Calculated properties

LDA run on cubic perovskite BaNbO3 [Pm-3m, cubic] (remark: without LO-TO splitting) finished: highest optical phonon frequency at Γ = 580 cm^-1